First-principles data

According to r2SCAN meta-GGA, sodium thallium molybdenum oxide (NaTl₃Mo₂O₈) (P3̄m1) has a minimum molybdenum–oxygen bond distance d_min of 1.77 Å, a minimum sodium–oxygen bond distance d_min of 2.45 Å and a minimum thallium–oxygen bond distance d_min of 2.49 Å.
At the r2SCAN+rVV10 level, potassium copper bromide (K₂CuBr₃) (Pnma) shows an electron DOS mass mde of 0.36 m_0, a conduction band effective density of states Nc at 300 K of 5.4e+18 cm⁻³, an energy separation to the next conduction band of 0.71 eV, an effective mass of holes of 5.1 m_0, a hole DOS mass mdh of 13 m_0 and a hole effective density of states (Nv) at 300 K of 1.1e+21 cm⁻³.
According to HSE06 hybrid DFT, the Sr-Pd-Tl compound SrPdTl (P6̄2m) has a lowest optical phonon frequency at Γ (imaginary shown as negative) of 53.05 cm-1.
According to r2SCAN meta-GGA, SrLaPt2Ga2 (P-3m1) has a strontium electric field gradient (Vzz) of -5.43 ×10²¹ V/m², a strontium electric field gradient (EFG) asymmetry parameter of 0.00, an absolute value of the nuclear quadrupole coupling constant of strontium of 40.0 MHz, a highest ν_NQR(Sr) of 6.67 MHz, a lanthanum electric field gradient (Vzz) of -8.48 ×10²¹ V/m² and a lanthanum electric field gradient (EFG) asymmetry parameter of 0.00.